Formula & Symmetry & Case & Theory & Remark & Result \\
\hline
Mn3B4 & Immm & - & r2SCAN + spin-orbit coupling & - & magnetocrystalline anisotropy K 0.27 MJ/m³; MCA energy 0.031 meV per magnetic atom; μ₀H_K 0.46 T; magnetic hardness parameter 0.40; theoretical (BH)_max 359 kJ/m³; magnetization due to electron spin 1.44 T \\
BiMnSe$_{2}$Br & Pnma, orthorhombic & - & r2SCAN+rVV10 shifted to the HSE06 gap & - & theoretical absorption threshold measured from the band-gap energy 0.25 eV; direct absorption onset at α = 10 μm⁻¹ 2.72 eV; direct optical absorption coefficient α at λ = 589 nm 0.00 per μm; limiting efficiency of a 0.5-micrometre-thick solar cell based on the direct absorption spectrum 11.3 % \\
diamond cubic Si & Fd-3m & N on Si's site next to interstitial F & hybrid DFT (HSE06) & shallow levels aren't counted & only stable charge state 0 e \\
Y8Cu7MgO20 & P1 & - & DFT (r2SCAN) & - & ΔE$_{hull}$ 41 meV per atom; cohesive energy 5.87 eV atom⁻¹; crystal density 5.28 g/cm³ \\
Y$_{3}$NTe$_{3}$ & P2$_{1}$/c, monoclinic & p-type conduction & r2SCAN + spin-orbit coupling & - & Seebeck coefficient (1e+18 cm⁻³ doping, 900 K) 555 μV K⁻¹; Seebeck coefficient (1e+19 cm⁻³ doping, 900 K) 360 μV K⁻¹; Seebeck coefficient (1e+20 cm⁻³ doping, 900 K) 181 μV K⁻¹; Seebeck coefficient (1e+21 cm⁻³ doping, 900 K) 63 μV K⁻¹ \\
CrH2Br6 & C2/c & - & hybrid DFT (HSE06) & - & theoretical VBM–CBM gap 1.58 eV \\
Y$_{3}$Fe$_{7}$Co$_{2}$ & R-3m, rhombohedral & - & r2SCAN + spin-orbit coupling & - & orbital moment of Co for c-axis magnetisation 0.084 μ_B; m$_{L}$(Co) with spins along the a direction 0.063 μ_B \\
In2Zr3Te6 & C2/m & - & Boltzmann equation in r2SCAN & - & ratio of coherence conductivity κ$_{c}$ to total lattice thermal conductivity κ$_{L}$ at 300 K (BTE with the r2SCAN functional) 24.28 %; mode-averaged phonon linewidth normalized by frequency at 300 K with the r2SCAN meta-GGA 5.8 % \\
Li$_{7}$CrN$_{4}$ & P4$_{2}$/nmc, tetragonal & - & r2SCAN shifted to the HSE06 gap & - & refractive index extrapolated to infinite wavelength 2.20; ε$_{inf}$ 4.84; n at 589 nm 2.31; long-wavelength birefringence 0.005; 589 nm birefringence 0.033; direct absorption onset at α = 1 μm⁻¹ 2.70 eV \\
CeOF (cerium oxyfluoride) & P4/nmm, tetragonal & - & r2SCAN+U & - & depth of the opposite-spin VBM below the overall VBM 3.05 eV; fully spin-polarised energy range at the bottom of the conduction band 0.44 eV \\
Ni$_{7}$Cu$_{5}$ & Pmm2, orthorhombic & (0 1 0)-oriented surface & DFT (r2SCAN) & - & surface energy σ 2.17 J/m² \\
KAgPbF$_{6}$ & P312, trigonal & - & DFT (PBEsol) & doubtful & mean clamped-ion dielectric constant 2.432; orientationally averaged refractive index in the long-wavelength limit 1.559 \\